Simulation summary

[r2SCAN+rVV10 and r2SCAN] CuAu-I-type Ga₂SbAs: maximum longitudinal piezoelectric modulus e = 0.31 C m⁻², largest longitudinal piezoelectric modulus d = 3.1 pC/N, highest shear-mode piezoelectric charge coefficient = 5.4 pC/N, magnitude of the piezoelectric charge constant under hydrostatic pressure = 0.0 pC/N, maximum longitudinal piezoelectric voltage coefficient = 21.6 mV m/N, maximum piezoelectric coupling k² for the thickness mode = 0.5 %
[r2SCAN and HSE06] Dy₃FeGaS₇ (space group P6₃): maximum longitudinal piezoelectric modulus e = 1.00 C m⁻², largest longitudinal piezoelectric modulus d = 12.1 pC/N, highest shear-mode piezoelectric charge coefficient = 12.8 pC/N, magnitude of the piezoelectric charge constant under hydrostatic pressure = 4.8 pC/N, maximum longitudinal piezoelectric voltage coefficient = 78.5 mV m/N, maximum piezoelectric coupling k² for the thickness mode = 6.0 %